First-principles data

PBE+D3(BJ) gives monoclinic GeSi3O8 (space group C2/m) a cell volume of 199.2 Å³ and a number of formula units Z of 2.